Compound & Symmetry & Theory & Result \\
\hline
Zr2GeN4 & P2/m & DFT-r2SCAN & unit cell volume (28 atoms) 359.5 Å³; volume per atom 12.84 Å³ \\
Ti$_{4}$CuAg & P4/mmm & MACE-MPA-0 (machine-learned potential) & unit cell volume 97.73 Å³; number of atoms in the cell 6 \\
HfNiSi3 & Cmmm & DFT-r2SCAN & unit-cell volume (20 atoms) 293.9 Å³ \\
LiPt$_{2}$Au$_{9}$ & P$\bar{3}$m1 & TM & volume of the conventional unit cell 196.9 Å³; number of formula units Z 1 \\
Ga$_{3}$BN$_{3}$P & P3m1 & rSCAN & conventional cell volume (Z = 1) 92.74 Å³ \\
CuNi2AuN & No. 123 & AM05 & cell volume V 54.89 Å³; number of formula units Z 1 \\
Ti$_{3}$HCl$_{5}$ & P31m & rev-vdW-DF2 & conventional cell volume 171.1 Å³; number of formula units Z 1 \\
scheelite-type BaWO$_{4}$ & - & revPBE+D3 & cell volume V 410.2 Å³; number of formula units Z 4 \\
ZnLa$_{2}$C$_{2}$ & I4/mmm & DFT-PBEsol & unit-cell volume 189.9 Å³; number of atoms in the cell 10 \\
Nb$_{2}$Co$_{3}$Si Laves phase & - & DFT-r2SCAN & unit cell volume 150.8 Å³; number of atoms in the cell 12 \\
ScRh$_{2}$NiB & P4/mmm & DFT (LDA) & unit cell volume 62.43 Å³; number of formula units Z 1; volume per atom 12.49 Å³ \\
SnF$_{3}$ & R$\bar{3}$c & r²SCAN+rVV10 & unit cell volume (hexagonal axes, 24 atoms) 462.0 Å³ \\
CaMg$_{5}$Pd$_{2}$ & Immm & DFT-r2SCAN & cell volume 350.4 Å³; number of atoms in the cell 16 \\
L12 TiPt3 & Pm-3m & PET-OMat-S (machine-learned potential) & volume of the conventional unit cell (4 atoms) 61.39 Å³; volume per atom 15.35 Å³ \\
ordered Cd$_{0.25}$Hg$_{0.25}$Zn$_{0.5}$Te & Cm & DFT-PBEsol & unit cell volume 497.7 Å³; number of atoms in the cell 16; volume per atom 31.11 Å³ \\
Zr2Pt2Ga & C2/c & DFT-r2SCAN & cell volume 359.3 Å³; number of atoms in the cell 20 \\
Sr2CuO3 & Immm & MACE-MPA-0 (machine-learned potential) & unit cell volume 179.3 Å³; number of atoms in the cell 12; volume per atom 14.94 Å³ \\
In2SiO5 & Pbcm & DFT-r2SCAN & volume of the conventional unit cell (32 atoms) 463.4 Å³; volume per atom 14.48 Å³ \\
RuNiSi & P4/nmm & DFT-PBEsol & cell volume 72.05 Å³; number of formula units Z 2; volume per atom 12.01 Å³ \\
AuIn$_{2}$SnBi & P3m1 & MACE-MPA-0 (machine-learned potential) & unit cell volume 141.8 Å³; number of atoms in the cell 5 \\
InAlSb$_{2}$ & R3m & DFT-PBE & unit cell volume (hexagonal axes) 398.6 Å³; number of formula units Z 3 \\
Na$_{2}$CaH$_{2}$Cl$_{2}$ & P4/mmm & r²SCAN+D3(BJ) & unit cell volume 159.5 Å³; number of atoms in the cell 7 \\
2H-InAs & - & DFT-PBEsol & conventional cell volume (4 atoms) 112.2 Å³ \\
Ba$_{2}$Au & P$\bar{3}$m1 & SevenNet-l3i5 (machine-learned potential) & cell volume V 155.1 Å³; number of formula units Z 1 \\